Computed values

argutite (GeO2), Sb-H pair (Sb_Ge–H_i); PBE0 (remark: at or just beyond a band edge in HSE06); (2+/0) level relative to the valence band maximum: 4.14 eV; (2+/0) level's depth below the conduction band minimum: 0.32 eV
tetragonal TiBaO3 (No. 99), substitutional Hf impurity at the Ba site (Hf_Ba); DD-RSH-CAM (remark: further charges may be stable; By its imaginary polar vibration the perfect crystal would distort at 0 K, and these numbers are for the undistorted form); (2+/1+) level relative to the valence band maximum: 3.36 eV
tetragonal BeZnSi2N4 (No. 82), Zn vacancy (V_Zn); HSE06; (1+/0) level relative to the valence band maximum: 1.14 eV; (1+/0) level's depth below the conduction band minimum: 3.65 eV; (0/1-) level relative to the valence band maximum: 1.16 eV; (0/1-) level's depth below the conduction band minimum: 3.63 eV; (1-/2-) level relative to the valence band maximum: 1.94 eV; (1-/2-) level's depth below the conduction band minimum: 2.84 eV
Ga7AlO12 (P-1), interstitial Ga; DD-RSH-CAM; (3+/1+) level relative to the valence band maximum: 4.97 eV; (3+/1+) level's depth below the conduction band minimum: 0.98 eV
ScSbSe3 (R3m), Se vacancy, site 3a at 0 0 0.82; r2SCAN+rVV10 with HSE06 band edges (remark: further charges may be stable); (2+/2-) level relative to the valence band maximum: 0.06 eV; (2+/2-) level's depth below the conduction band minimum: 1.18 eV
rhombohedral CaSiB2O6 (No. 148), substitutional Ge impurity at the B site (Ge_B); r2SCAN with HSE06 band edges; (1+/1-) level relative to the valence band maximum: 4.99 eV; (1+/1-) level's depth below the conduction band minimum: 2.86 eV
Ga7BN8 (Cm), C on N's site, site 4b at 0.08 0.28 0.53; r2SCAN with HSE06 band edges; (0/1-) level relative to the valence band maximum: 1.20 eV; (0/1-) level's depth below the conduction band minimum: 2.20 eV
monoclinic TiBa2S4 (No. 11), substitutional F impurity at the S site (F_S), Wyckoff 4f, x = -0.01, y = 0.01, z = 0.72; HSE06 (remark: further charges may be stable); (1+/0) level relative to the valence band maximum: 2.30 eV; (1+/0) level's depth below the conduction band minimum: 1.00 eV
trigonal Hf2CN4 (No. 164), native N interstitial (N_i); HSE06 (remark: further charges may be stable); (3+/1+) level relative to the valence band maximum: 0.71 eV; (3+/1+) level's depth below the conduction band minimum: 2.83 eV; (1+/1-) level relative to the valence band maximum: 1.19 eV; (1+/1-) level's depth below the conduction band minimum: 2.36 eV; (1-/2-) level relative to the valence band maximum: 2.33 eV; (1-/2-) level's depth below the conduction band minimum: 1.21 eV
monoclinic K2OHBr (No. 11), Br vacancy (V_Br); HSE06; (1+/0) level relative to the valence band maximum: 4.09 eV; (1+/0) level's depth below the conduction band minimum: 1.08 eV
orthorhombic NbCsB2O6 (No. 31), B vacancy (V_B); r2SCAN with HSE06 band edges; (3+/2+) level relative to the valence band maximum: 0.94 eV; (3+/2+) level's depth below the conduction band minimum: 3.88 eV; (2+/1+) level relative to the valence band maximum: 1.18 eV; (2+/1+) level's depth below the conduction band minimum: 3.64 eV; (1+/1-) level relative to the valence band maximum: 2.02 eV; (1+/1-) level's depth below the conduction band minimum: 2.79 eV
orthorhombic ordered Cd0.5Zn0.5Se (No. 31), substitutional In impurity at the Cd site (In_Cd); r2SCAN+rVV10 with HSE06 band edges; (1+/0) level relative to the valence band maximum: 1.83 eV; (1+/0) level's depth below the conduction band minimum: 0.02 eV
tetragonal ordered Ga0.5Al0.5N (No. 122), H at an interstitial site (H_i); r2SCAN with HSE06 band edges; (1+/1-) level relative to the valence band maximum: 2.94 eV; (1+/1-) level's depth below the conduction band minimum: 1.29 eV
antipolar orthorhombic ZrO2, Zr vacancy (V_Zr); HSE06 (remark: further charges may be stable); (0/1-) level relative to the valence band maximum: 1.61 eV; (0/1-) level's depth below the conduction band minimum: 3.77 eV; (1-/4-) level relative to the valence band maximum: 1.98 eV; (1-/4-) level's depth below the conduction band minimum: 3.39 eV
wurtzite GaN (P63mc), Be on Ga's site next to Be on Ga's site; r2SCAN (remark: the host may rearrange around Be_Ga–Be_Ga(+1)); (1+/1-) level relative to the valence band maximum: -0.04 eV
orthorhombic InScTe3 (No. 36), native Te interstitial (Te_i); r2SCAN+rVV10 with HSE06 band edges (remark: further charges may be stable); (1+/0) level relative to the valence band maximum: 0.14 eV; (1+/0) level's depth below the conduction band minimum: 1.02 eV; (0/2-) level relative to the valence band maximum: 1.01 eV; (0/2-) level's depth below the conduction band minimum: 0.15 eV
trigonal Cd2Na14O9 (No. 147), H at an interstitial site (H_i); HSE06; (1+/0) level relative to the valence band maximum: 2.79 eV; (1+/0) level's depth below the conduction band minimum: 0.09 eV
pyrite-type SnO2 (No. 205), substitutional Sb impurity at the Sn site (Sb_Sn); HSE06; (1+/0) level relative to the valence band maximum: 2.57 eV; (1+/0) level's depth below the conduction band minimum: 0.00 eV; vs experimental value: SnO2 (P42/mnm): defect level below the conduction band 35 meV (for Sb, donor); SnO2 (rutile, P42/mnm): defect level below the conduction band 0.034 eV (for Sb, donor, donor density 9.2e15 cm-3)
sinoite (Si2N2O), C-vacancy pair (C_N–V_O); HSE06; (1-/2-) level relative to the valence band maximum: 6.42 eV; (1-/2-) level's depth below the conduction band minimum: 0.19 eV
bixbyite Sc2O3, Al-N pair (Al_Sc–N_O); PBE0 (remark: the host may rearrange around Al_Sc–N_O(+3)); (4+/3+) level relative to the valence band maximum: 1.71 eV; (3+/2+) level relative to the valence band maximum: 1.86 eV
orthorhombic TiY2O5 (No. 62), antisite Ti on the Y sublattice (Ti_Y), 4c (0.14, 0.25, 0.56); r2SCAN with HSE06 band edges; (2+/1+) level relative to the valence band maximum: 0.59 eV; (2+/1+) level's depth below the conduction band minimum: 4.60 eV; (1+/0) level relative to the valence band maximum: 3.75 eV; (1+/0) level's depth below the conduction band minimum: 1.43 eV; (0/1-) level relative to the valence band maximum: 5.12 eV; (0/1-) level's depth below the conduction band minimum: 0.07 eV
monazite-type BiPO4 (P21/c), Fe on Bi's site; r2SCAN with HSE06 band edges; (1+/0) level relative to the valence band maximum: 0.63 eV; (1+/0) level's depth below the conduction band minimum: 4.70 eV; (0/1-) level relative to the valence band maximum: 2.59 eV; (0/1-) level's depth below the conduction band minimum: 2.73 eV
orthorhombic Ag2O3 (No. 43), substitutional F impurity at the O site (F_O), Wyckoff position 8a (0, 0, 0.09); r2SCAN with HSE06 band edges (remark: further charges may be stable); (1+/0) level relative to the valence band maximum: 1.47 eV; (1+/0) level's depth below the conduction band minimum: 0.28 eV
monoclinic ordered In0.75Ga0.25N (No. 8), Ga vacancy (V_Ga); HSE06; (3+/1+) level relative to the valence band maximum: 0.64 eV; (3+/1+) level's depth below the conduction band minimum: 0.38 eV; (1+/0) level relative to the valence band maximum: 1.02 eV; (1+/0) level's depth below the conduction band minimum: 0.00 eV